Calculated properties

Crystal	Space group	Functional	Interlayer d-spacing of the bulk [Å]	Shortest interlayer contact distance d_min [Å]
FeRuS2	P-4m2	r²SCAN+rVV10	4.90	3.58
ordered FeTe0.25Se0.75	Amm2	r²SCAN+rVV10	5.73	3.78